DFT results

hexagonal rhenium diboride (No. 194), uniaxial strain ε = +1% along [0001]
functional: r2SCAN meta-GGA
electron-phonon resistivity at 300 K: 6.4 μΩ-cm

α-titanium
functional: DFT (PBEsol)
electron-phonon resistivity at 300 K: 52.1 μΩ-cm
measured: resistivity 41.7 μΩ cm (298 K, conductivity)

B1 hafnium(IV) carbide, shear strain of +4.5% between the [001] and [110] directions
functional: DFT (PBEsol)
electron-phonon resistivity at 300 K: 13.1 μΩ-cm
measured: unstrained HfC (Fm-3m): resistivity 37 μΩ cm (298 K)

LiCa2Ga intermetallic (No. 225)
functional: DFT (PBEsol)
electron-phonon resistivity at 300 K: 69.7 μΩ-cm

Y3MgN (yttrium magnesium nitride) (No. 221)
functional: r2SCAN meta-GGA
electron-phonon resistivity at 300 K: 142.8 μΩ-cm

Hf3ZrN4 (Pm-3m)
functional: DFT (PBEsol)
electron-phonon resistivity at 300 K: 11.0 μΩ-cm

Hf2ZrCN2 (No. 156)
functional: DFT (PBEsol)
electron-phonon resistivity at 300 K: 13.4 μΩ-cm

hexagonal close-packed metallic silver, initial structure: hcp
functional: DFT (PBEsol)
electron-phonon resistivity at 300 K: 2.0 μΩ-cm
measured: Ag (fcc, Fm-3m): resistivity 1.62 μΩ cm (293 K)

Ba2Hg intermetallic (No. 139)
functional: r2SCAN meta-GGA
electron-phonon resistivity at 300 K: 39.3 μΩ-cm

TaWNb2 intermetallic (No. 216)
functional: DFT (PBEsol)
electron-phonon resistivity at 300 K: 9.4 μΩ-cm

Hf2ZrN (hafnium zirconium nitride) (No. 194)
functional: DFT (PBEsol)
electron-phonon resistivity at 300 K: 133.7 μΩ-cm

BaHg intermetallic (No. 221)
functional: r2SCAN meta-GGA
electron-phonon resistivity at 300 K: 23.1 μΩ-cm